{"compound": "KLuSnO4", "space_group": "Pnma", "method": "r2SCAN+rVV10", "total spin moment [μB/formula unit]": 0.00}
{"compound": "Ag16HgCd7Si8S32", "space_group": "Cm", "method": "HSEsol", "net magnetisation [μB per formula unit]": 0.00}
{"compound": "Hf3InH", "space_group": "Pm-3m", "method": "PBE", "net magnetic moment [μB/formula unit]": 0.00}
{"compound": "Pu4Ru3Hg2", "space_group": "P-3m1", "method": "PBE", "total spin moment per formula unit [μB]": 18.95}
{"compound": "S4O11", "space_group": "P21", "method": "r2SCAN", "net magnetic moment [μB/formula unit]": 0.00}
{"compound": "La2TeI2", "space_group": "P-3m1", "method": "r2SCAN+rVV10", "magnetic moment per formula unit [μB]": 0.00}
{"compound": "NiHf2O5", "space_group": "Cmcm", "method": "PBE+U", "magnetic moment per formula unit [μB]": 0.00}
{"compound": "PbRu15C64O64", "space_group": "C2/m", "method": "r2SCAN+rVV10", "magnetic moment [μB/formula unit]": 0.00}